DFT results

## disilicon carbide (Si$_{2}$C) in P4$_{3}$2$_{1}$2, no. 96, (201)-oriented surface
r2SCAN results
remark: may be polar
surface energy: 1.86 J/m2

## Sc$_{3}$RhAl$_{3}$Sn$_{2}$ in P$\bar{6}$2m, no. 189, (10$\bar{1}$0)-oriented surface, 6.0 Å film
PBEsol results
surface energy: 1.24 J/m2

## MgSiAsP in Cc, (010) surface
r2SCAN results
surface energy: 0.81 J/m2

## Sc5Se4S in Immm, (010) surface, 10.7 Å film
HSE12s results
remark: doubtful: it includes the strain energy of another functional's geometry
surface energy: 0.41 J/m2

## gamma-germanium(IV) nitride in Fd$\bar{3}$m, no. 227, (110)-oriented surface, top layer half a plane of N, then half a plane of Ge, half a plane of N and Ge$_{2}$N$_{2}$
r2SCAN results
surface energy: 2.54 J/m2

## Sr$_{3}$Ta$_{4}$O$_{12}$ in Im$\bar{3}$m, no. 229, (100)-oriented surface
r2SCAN results
surface energy: 1.25 J/m2

## CdPo in F-43m, (331) surface
r2SCAN+rVV10 results
surface energy: 0.40 J/m2

## Mg$_{3}$Au$_{2}$Ag$_{2}$ in R$\bar{3}$m, no. 166, (10$\bar{1}$1)-oriented surface, 11.7 Å film
r2SCAN+SOC results
remark: doubtful: it includes the strain energy of another functional's geometry
surface energy: 1.15 J/m2

## GaVO4 in Cmcm, (011) surface
r2SCAN results
surface energy: 0.60 J/m2

## Sc$_{7}$P$_{3}$ in P6$_{3}$mc, no. 186, (11$\bar{2}$1)-oriented surface
r2SCAN results
surface energy: 1.39 J/m2

## Si$_{15}$C$_{16}$P in I$\bar{4}$3m, no. 217, (111)-oriented surface
r2SCAN results
surface energy: 3.69 J/m2

## Zn$_{2}$RhIr$_{3}$S$_{8}$ in P$\bar{4}$3m, no. 215, (110)-oriented surface
r2SCAN results
remark: may be polar
surface energy: 1.19 J/m2

## Li$_{5}$F$_{2}$ in R$\bar{3}$m, no. 166, (0001)-oriented surface
r2SCAN+rVV10 results
surface energy: 0.85 J/m2

## HfTa$_{2}$N$_{4}$ in Cmcm, no. 63, (001)-oriented surface
r2SCAN results
surface energy: 1.52 J/m2

## Zr$_{3}$Os$_{3}$GeP$_{2}$ in P$\bar{6}$2m, no. 189, (20$\bar{2}$1)-oriented surface
r2SCAN results
surface energy: 2.00 J/m2

## Sr$_{4}$ScMoO$_{8}$ in P2/m, no. 10, (001)-oriented surface, top layer 2 O, then 2 Sr
r2SCAN+U results
surface energy: 0.79 J/m2

## ordered Hf$_{0.375}$Zr$_{0.625}$N in R$\bar{3}$m, no. 166, (12$\bar{3}$2)-oriented surface
LDA results
surface energy: 2.60 J/m2

## Ti$_{2}$P in Pnnm, no. 58, (120)-oriented surface
r2SCAN results
surface energy: 2.31 J/m2

## SrMg$_{2}$N$_{2}$ in P$\bar{3}$m1, no. 164, (10$\bar{1}$1)-oriented surface, top layer Mg, then N
r2SCAN results
surface energy: 0.84 J/m2

## YRh$_{2}$As$_{2}$ in P4/nmm, no. 129, (100)-oriented surface, 8.3 Å film
MS1 results
remark: doubtful: it includes the strain energy of another functional's geometry
surface energy: 1.12 J/m2

## Zr$_{6}$Ru$_{7}$Al$_{16}$ in Fm$\bar{3}$m, no. 225, (210)-oriented surface
r2SCAN+rVV10 results
surface energy: 2.30 J/m2

## Ga$_{2}$SiTe in I$\bar{4}$2d, no. 122, (102)-oriented surface
r2SCAN+rVV10 results
surface energy: 0.85 J/m2

## GdPt$_{2}$Sn in P6$_{3}$/mmc, no. 194, (10$\bar{1}$6)-oriented surface
r2SCAN results
surface energy: 1.30 J/m2

## Ba$_{2}$Pd$_{3}$Ag$_{14}$ in R$\bar{3}$m, no. 166, (11$\bar{2}$0)-oriented surface
r2SCAN results
surface energy: 0.92 J/m2

## C2ONSF in Pca21, (100) surface
r2SCAN+rVV10 results
surface energy: 0.12 J/m2

## Ni6SnSe2 in I4mm, (100) surface, 3.6 Å film
SOGGA results
remark: doubtful: it includes the strain energy of another functional's geometry
surface energy: 1.49 J/m2

## TiNb$_{2}$ in P$\bar{3}$m1, no. 164, (10$\bar{1}$1)-oriented surface
r2SCAN+rVV10 results
surface energy: 2.56 J/m2

## WSb2S in C2/m, (110) surface, 15.6 Å film
r2SCAN results
surface energy: 0.88 J/m2

## CoPdNi$_{2}$ in P$\bar{6}$m2, no. 187, (11$\bar{2}$0)-oriented surface, 6.4 Å film
r2SCAN results
remark: doubtful: it includes the strain energy of another functional's geometry
surface energy: 1.97 J/m2

## Fr$_{2}$RbLuF$_{6}$ in Fm$\bar{3}$m, no. 225, (110)-oriented surface, 10.2 Å film
PBEsol results
surface energy: 0.25 J/m2

## SrTiIr in P4/nmm, no. 129, (100)-oriented surface, 4.3 Å film
PET-OMAD-S (machine-learned potential) results
surface energy: 1.01 J/m2

## FeRh$_{3}$Al$_{4}$ in P4/mmm, no. 123, (111)-oriented surface
r2SCAN results
surface energy: 2.26 J/m2